| Compound | Space group | Case | Method | Work function [eV] |
|---|---|---|---|---|
| YCoC | P42/mmc | (110) surface | r2SCAN | 3.33 |
| orthorhombic Ba₂YbCu₃O₇(011) slab | - | Ba-terminated, with Cu beneath | r2SCAN | 2.85 |
| Ti₈GeSi₇(011̄) slab | P1̄ | Ti-terminated, with Si, Si, Ti and TiGe beneath | r2SCAN | 3.90 |
| ErMn₄Al₈(110) slab | I4/mmm | terminated by 2 Al, with 2 Al and ErMn₂ beneath | r2SCAN | 4.39 |
| Nb3Si | I-4 | (100) surface, ending in Nb over Si | r2SCAN | 3.93 |
| Zr₃Zn(100) slab | Pm3̄n | terminated by a half layer of Zr, with Zr₂Zn beneath | r2SCAN | 3.52 |
| trirutile Ta₂VO₆(110) slab | - | - | r2SCAN | 4.25 |
| Zr₂NiAl₃(011̄2) slab | R3̄m | NiAl-terminated, with Zr beneath | r2SCAN | 4.41 |
| ZrNi₄Cd(100) slab | F4̄3m | without spin polarization | r2SCAN | 4.49 |
| Ba₄Nb₁₄O₂₃(100) slab | Cmmm | - | r2SCAN | 2.09 |
| Nb₅Si₃B(112̄2) slab | P6₃/mcm | - | r2SCAN | 4.20 |
| Zr₈C₂N(110) slab | C2/m | Zr-terminated, with Zr and Zr beneath | r2SCAN | 3.25 |
| Hf2ZrC2N | P3m1 | (11-20) surface, 8.1 Å film | PBEsol | 3.41 |
| A15 Nb₃Sb(210) slab | - | - | PBEsol | 4.18 |
| Y₁₄ScIn(001) slab | P4/mmm | terminated by 4 Y, with 4 Y and Y₂ScIn beneath | r2SCAN | 3.03 |
| Hf₆CoGa₂(101̄0) slab | P6̄2m | Hf-terminated, with Ga beneath | r2SCAN | 4.06 |
| pyrite-type PtSb₂(211) slab | - | - | r2SCAN+rVV10 | 4.84 |
| CaIrGaAl(112̄0) slab | R3m | t_film = 17.1 Å | HSE06 | 4.10 |
| Hf₂S₃(001) slab | Cc | Hf-terminated, with 3 S beneath | r2SCAN | 2.72 |
| Pt₄AlSi₃(100) slab | Pm | Si-terminated, with 2 Pt, Si and Al beneath | r2SCAN | 5.11 |
| Ca2RhAl3 | P63/mmc | (10-11) surface, ending in Al over Rh | r2SCAN | 3.65 |
| Au₅Zn₄Ge(101) slab | P4/mmm | t_film = 12.5 Å | PBEsol | 4.56 |
| Mn₃Ga₂Al₂(101̄) slab | C2/m | - | r2SCAN | 4.21 |
| LiSrCu(401) slab | C2/m | - | r2SCAN | 2.66 |